DFT results

Task: estimate the r2SCAN+rVV10 result for Sn2TaNbTe4 [P-6m2].
Answer: ωp 3.43 eV, root mean square (RMS) electron velocity on the Fermi surface 4.90 ×10⁵ m/s, resistivity–mean free path product (ρλ) 25.6 ×10⁻¹⁶ Ω m², lowest Drude plasma frequency 1.67 eV, largest principal plasma frequency 4.03 eV and product of bulk resistivity and mean free path (ρ0λ) along the optimal axis 19.8 ×10⁻¹⁶ Ω m²

Q: What does r2SCAN meta-GGA give for MgHgO2 [R-3m] (+1% uniaxial strain along [1-100])?
A: The min. optical phonon freq. at Γ (imag. as negative) is 129.4 cm^-1.

Q: What does r2SCAN+rVV10 give for La4GeTeS2 [P2/m]?
A: The Bader volume averaged over La sites is 23.6 Å3, the Bader volume averaged over Ge sites is 36.2 Å3, the Bader volume averaged over Te sites is 39.7 Å3 and the Bader volume averaged over S sites is 29.9 Å3.

Task: estimate the r2SCAN meta-GGA result for YMoN3 [P2_1/m].
Answer: averaged Y self-IFC 190 N/m, averaged Mo self-IFC 603 N/m and averaged N self-IFC 259 N/m

Task: estimate the r2SCAN meta-GGA result for antiperovskite Pr3AlC [Pm-3m].
Answer: imaginary dielectric function ε2 (interband only) at 0.5 eV 30, imaginary dielectric function ε2 (interband only) at 0.75 eV 34, imaginary dielectric function ε2 (interband only) at 1 eV 21, imaginary dielectric function ε2 (interband only) at 1.25 eV 16, imaginary dielectric function ε2 (interband only) at 1.5 eV 16 and imaginary dielectric function ε2 (interband only) at 2 eV 21

Q: What does r2SCAN meta-GGA give for MnBAsO [Pmc2_1] (remark: has imaginary modes; may be too low, without LO-TO splitting)?
A: The max. phonon frequency is 1179 cm^-1.

Task: estimate the r2SCAN meta-GGA result for CaHoCuS3 [Cmcm].
Answer: Bader volume averaged over Ca sites 13.8 Å3, Bader volume averaged over Ho sites 14.7 Å3, Bader volume averaged over Cu sites 12.9 Å3 and Bader volume averaged over S sites 27.0 Å3

Q: What does r2SCAN meta-GGA give for NaAg4Br5 [I4/mmm] (+1.6% biaxial strain in the (001) plane, other dimensions held)?
A: The min. optical phonon freq. at Γ (imag. as negative) is 21.65 cm^-1.

Q: What does r2SCAN with HSE06 band edges give for zinc-site lithium in Ca2ZnO3 [Cmc2_1]?
A: The emission FWHM at 300 K for electron capture in charge state 0 is 0.64 eV.

Q: What does r2SCAN+rVV10 give for KTlS3 [Cmc21]?
A: The electron effective mass mn* (density of states) is 0.71 m₀, the effective density of states for electrons at T = 300 K is 1.5e+19 cm⁻³, the energy separation to the next conduction band is 0.78 eV, the hole effective mass mp* is 1.0 m₀, the hole density-of-states effective mass is 2.3 m₀ and the effective density of states at the valence band edge at 300 K is 8.8e+19 cm⁻³.

Q: What does r2SCAN meta-GGA give for Y6IrCu2 [Immm]?
A: The imaginary dielectric function ε2 (interband only) at 0.5 eV is 58, the imaginary dielectric function ε2 (interband only) at 0.75 eV is 40, the imaginary dielectric function ε2 (interband only) at 1 eV is 29, the imaginary dielectric function ε2 (interband only) at 1.25 eV is 26, the imaginary dielectric function ε2 (interband only) at 1.5 eV is 25 and the imaginary dielectric function ε2 (interband only) at 2 eV is 22.

Q: What does r2SCAN meta-GGA give for PdRhGeO6 [P42nm]?
A: The E_above_hull is 39 meV per atom, the cohesive energy of the solid is 4.42 eV per atom and the density is 6.89 g/cm3.